Simulation summary

At the DFT (r2SCAN) level, MgAgP [P63/mmc] shows an electric field gradient Vzz at Mg of 0.24 ×10²¹ V/m², an EFG asymmetry parameter η at the Mg site of 0.00, a magnitude of CQ(Mg) of 1.14 MHz, a highest Mg NQR frequency of 0.343 MHz, an electric field gradient Vzz at Ag of 15.5 ×10²¹ V/m² and an EFG asymmetry parameter η at the Ag site of 0.00.
According to DFT (r2SCAN), Ca2Pd2GaAl [Ibam] has an electric field gradient Vzz at Ca of 0.70 ×10²¹ V/m², an EFG asymmetry parameter η at the Ca site of 0.13, a magnitude of CQ(Ca) of 0.692 MHz, a highest Ca NQR frequency of 0.148 MHz, an electric field gradient Vzz at Pd of 1.96 ×10²¹ V/m² and an EFG asymmetry parameter η at the Pd site of 0.05.
According to r2SCAN+rVV10, Cs2Y2PuS6 [C2/m, monoclinic] has an electric field gradient Vzz at Cs of -13.3 ×10²¹ V/m², an EFG asymmetry parameter η at the Cs site of 0.05, a magnitude of CQ(Cs) of 1.10 MHz, a highest Cs NQR frequency of 0.236 MHz, an electric field gradient Vzz at Y of 2.70 ×10²¹ V/m² and an EFG asymmetry parameter η at the Y site of 0.19.
According to DFT (r2SCAN), Yb2O3 [Ia-3] has an electric field gradient Vzz at O of 0.76 ×10²¹ V/m², an EFG asymmetry parameter η at the O site of 0.87, a magnitude of CQ(O) of 0.470 MHz and a highest O NQR frequency of 0.127 MHz.
At the r2SCAN+rVV10 level, Cs2BeSe2 [Cmmm] shows an electric field gradient Vzz at Cs of 2.37 ×10²¹ V/m², an EFG asymmetry parameter η at the Cs site of 0.60, a magnitude of CQ(Cs) of 0.196 MHz, a highest Cs NQR frequency of 0.041 MHz, an electric field gradient Vzz at Be of -1.29 ×10²¹ V/m² and an EFG asymmetry parameter η at the Be site of 0.00.
According to r2SCAN+U+rVV10, CsPb2CrBr8 [P-1, triclinic] has an electric field gradient Vzz at Cr of 0.59 ×10²¹ V/m², an EFG asymmetry parameter η at the Cr site of 0.41, a magnitude of CQ(Cr) of 2.15 MHz and a highest Cr NQR frequency of 1.10 MHz.
At the DFT (r2SCAN) level, Ni20Sn3B6 [Fm-3m] shows an electric field gradient Vzz at B of 0.39 ×10²¹ V/m², an EFG asymmetry parameter η at the B site of 0.00, a magnitude of CQ(B) of 0.382 MHz and a highest B NQR frequency of 0.191 MHz.
At the DFT (r2SCAN) level, Ni3Co3Se8 [R-3m, rhombohedral] shows an electric field gradient Vzz at Co of -2.80 ×10²¹ V/m², an EFG asymmetry parameter η at the Co site of 0.17, a magnitude of CQ(Co) of 28.4 MHz and a highest Co NQR frequency of 6.08 MHz.
According to r2SCAN+rVV10, TlCuZrTe2Se [Cmcm, orthorhombic] has an electric field gradient Vzz at Zr of -3.13 ×10²¹ V/m², an EFG asymmetry parameter η at the Zr site of 0.06, a magnitude of CQ(Zr) of 13.3 MHz, a highest Zr NQR frequency of 4.00 MHz, an electric field gradient Vzz at Te of 8.23 ×10²¹ V/m² and an EFG asymmetry parameter η at the Te site of 0.06.
At the r2SCAN+U+rVV10 level, KTl2MnCl6 [P-1, triclinic] shows an electric field gradient Vzz at Mn of -3.22 ×10²¹ V/m², an EFG asymmetry parameter η at the Mn site of 0.10, a magnitude of CQ(Mn) of 25.7 MHz and a highest Mn NQR frequency of 7.69 MHz.
At the DFT (r2SCAN) level, YRuGa2 [Pnma, orthorhombic] shows an electric field gradient Vzz at Ga of 10.8 ×10²¹ V/m², an EFG asymmetry parameter η at the Ga site of 0.58, a magnitude of CQ(Ga) of 44.7 MHz and a highest Ga NQR frequency of 23.6 MHz.
At the DFT (r2SCAN) level, Sc2RuCu [P4/mmm, tetragonal] shows an electric field gradient Vzz at Sc of 2.23 ×10²¹ V/m², an EFG asymmetry parameter η at the Sc site of 0.63, a magnitude of CQ(Sc) of 11.9 MHz, a highest Sc NQR frequency of 2.44 MHz, an electric field gradient Vzz at Ru of -8.68 ×10²¹ V/m² and an EFG asymmetry parameter η at the Ru site of 0.00.
According to r2SCAN+rVV10, C12H16ClN3O2S [P-1, triclinic] has an electric field gradient Vzz at S of 18.3 ×10²¹ V/m², an EFG asymmetry parameter η at the S site of 0.86, a magnitude of CQ(S) of 30.8 MHz, a highest S NQR frequency of 17.2 MHz, an electric field gradient Vzz at Cl of 35.1 ×10²¹ V/m² and an EFG asymmetry parameter η at the Cl site of 0.13.
According to r2SCAN+U, LiMnPu2O8 [Cmmm, orthorhombic] has an electric field gradient Vzz at Li of -0.23 ×10²¹ V/m², an EFG asymmetry parameter η at the Li site of 0.27, a magnitude of CQ(Li) of 0.219 MHz, a highest Li NQR frequency of 0.111 MHz, an electric field gradient Vzz at Mn of -1.44 ×10²¹ V/m² and an EFG asymmetry parameter η at the Mn site of 0.22.
According to DFT (r2SCAN), Ba2Zn [Cmc21, orthorhombic] has an electric field gradient Vzz at Zn of -2.83 ×10²¹ V/m², an EFG asymmetry parameter η at the Zn site of 0.55, a magnitude of CQ(Zn) of 8.35 MHz and a highest Zn NQR frequency of 2.38 MHz.
At the DFT (r2SCAN) level, ScMoNi6 [Pmm2, orthorhombic] shows an electric field gradient Vzz at Sc of 0.45 ×10²¹ V/m², an EFG asymmetry parameter η at the Sc site of 0.83, a magnitude of CQ(Sc) of 2.38 MHz, a highest Sc NQR frequency of 0.473 MHz, an electric field gradient Vzz at Mo of 3.11 ×10²¹ V/m² and an EFG asymmetry parameter η at the Mo site of 0.49.
According to DFT (r2SCAN), Ta2C [P-31m] has an electric field gradient Vzz at Ta of -24.0 ×10²¹ V/m², an EFG asymmetry parameter η at the Ta site of 0.76, a magnitude of CQ(Ta) of 1837 MHz and a highest Ta NQR frequency of 369 MHz.
According to r2SCAN+U, TlCoScF6 [C2/m] has an electric field gradient Vzz at Tl of -15.9 ×10²¹ V/m², an EFG asymmetry parameter η at the Tl site of 0.20, an electric field gradient Vzz at Co of 9.33 ×10²¹ V/m², an EFG asymmetry parameter η at the Co site of 0.51, a magnitude of CQ(Co) of 94.8 MHz and a highest Co NQR frequency of 19.8 MHz.
According to DFT (r2SCAN), Mg3PtO2(BO3)2 [C2/m, monoclinic] has an electric field gradient Vzz at B of 2.73 ×10²¹ V/m², an EFG asymmetry parameter η at the B site of 0.63, a magnitude of CQ(B) of 2.68 MHz and a highest B NQR frequency of 1.42 MHz.
According to DFT (r2SCAN), ScGa7 [Fm-3m, cubic] has an electric field gradient Vzz at Sc of 0.00 ×10²¹ V/m².
At the DFT (r2SCAN) level, La2Ag2O2TeS [P4mm, tetragonal] shows an electric field gradient Vzz at Ag of 1.78 ×10²¹ V/m², an EFG asymmetry parameter η at the Ag site of 0.54, an electric field gradient Vzz at O of -0.53 ×10²¹ V/m², an EFG asymmetry parameter η at the O site of 0.01, a magnitude of CQ(O) of 0.327 MHz and a highest O NQR frequency of 0.098 MHz.
According to DFT (r2SCAN), Ce3PdPt2InSn2 [Amm2, orthorhombic] has an electric field gradient Vzz at Pd of -1.41 ×10²¹ V/m², an EFG asymmetry parameter η at the Pd site of 0.04, a magnitude of CQ(Pd) of 22.4 MHz, a highest Pd NQR frequency of 6.73 MHz, an electric field gradient Vzz at In of 5.57 ×10²¹ V/m² and an EFG asymmetry parameter η at the In site of 0.15.
According to DFT (r2SCAN), Li2CuCl3 [Imm2, orthorhombic] has an electric field gradient Vzz at Li of 0.005 ×10²¹ V/m², an EFG asymmetry parameter η at the Li site of 0.24, a magnitude of CQ(Li) of 0.0052 MHz, a highest Li NQR frequency of 0.0026 MHz, an electric field gradient Vzz at Cu of 0.28 ×10²¹ V/m² and an EFG asymmetry parameter η at the Cu site of 0.61.
At the r2SCAN+rVV10 level, KHg2AlSe4 [I222] shows an electric field gradient Vzz at K of 0.63 ×10²¹ V/m², an EFG asymmetry parameter η at the K site of 0.24, a magnitude of CQ(K) of 0.923 MHz, a highest K NQR frequency of 0.466 MHz, an electric field gradient Vzz at Al of -0.28 ×10²¹ V/m² and an EFG asymmetry parameter η at the Al site of 0.94.
According to DFT (r2SCAN), La2EuRhPt2Pb3 [Amm2, orthorhombic] has an electric field gradient Vzz at La of -3.06 ×10²¹ V/m², an EFG asymmetry parameter η at the La site of 0.33, a magnitude of CQ(La) of 15.3 MHz, a highest La NQR frequency of 3.23 MHz and an electric field gradient Vzz at Eu of 2.97 ×10²¹ V/m².
At the DFT (r2SCAN) level, La2Zn5Al3 [P-4m2, tetragonal] shows an electric field gradient Vzz at La of 5.83 ×10²¹ V/m², an EFG asymmetry parameter η at the La site of 0.20, a magnitude of CQ(La) of 29.1 MHz and a highest La NQR frequency of 6.20 MHz.
At the DFT (r2SCAN) level, TiFePt3 [C2/c, monoclinic] shows an electric field gradient Vzz at Ti of -1.53 ×10²¹ V/m², an EFG asymmetry parameter η at the Ti site of 0.03, a magnitude of CQ(Ti) of 9.14 MHz, a highest Ti NQR frequency of 1.96 MHz, an electric field gradient Vzz at Fe of -3.95 ×10²¹ V/m² and an EFG asymmetry parameter η at the Fe site of 0.44.
According to DFT (r2SCAN), La2TiS5 [Pnma, orthorhombic] has an electric field gradient Vzz at La of -5.03 ×10²¹ V/m², an EFG asymmetry parameter η at the La site of 0.86, a magnitude of CQ(La) of 25.0 MHz, a highest La NQR frequency of 4.94 MHz, an electric field gradient Vzz at Ti of 2.98 ×10²¹ V/m² and an EFG asymmetry parameter η at the Ti site of 0.66.
At the DFT (r2SCAN) level, Ca2Zn4Ga3Ge [P-4m2, tetragonal] shows an electric field gradient Vzz at Ca of 1.22 ×10²¹ V/m², an EFG asymmetry parameter η at the Ca site of 0.40, a magnitude of CQ(Ca) of 1.21 MHz, a highest Ca NQR frequency of 0.254 MHz, an electric field gradient Vzz at Ge of -7.73 ×10²¹ V/m² and an EFG asymmetry parameter η at the Ge site of 0.00.
At the DFT (r2SCAN) level, SrBi2Ta2O9 [Aea2] shows an electric field gradient Vzz at Sr of -0.48 ×10²¹ V/m², an EFG asymmetry parameter η at the Sr site of 0.72, a magnitude of CQ(Sr) of 3.51 MHz, a highest Sr NQR frequency of 0.560 MHz, an electric field gradient Vzz at Bi of -52.9 ×10²¹ V/m² and an EFG asymmetry parameter η at the Bi site of 0.28.
According to DFT (r2SCAN), Sr2MgMoO6 [C2/m, monoclinic] has an electric field gradient Vzz at Sr of -2.11 ×10²¹ V/m², an EFG asymmetry parameter η at the Sr site of 0.51, a magnitude of CQ(Sr) of 15.6 MHz, a highest Sr NQR frequency of 2.54 MHz, an electric field gradient Vzz at Mg of 0.107 ×10²¹ V/m² and an EFG asymmetry parameter η at the Mg site of 0.59.
According to r2SCAN+rVV10, Sn4TeSe3 [Pm] has an electric field gradient Vzz at Te of -3.75 ×10²¹ V/m² and an EFG asymmetry parameter η at the Te site of 0.74.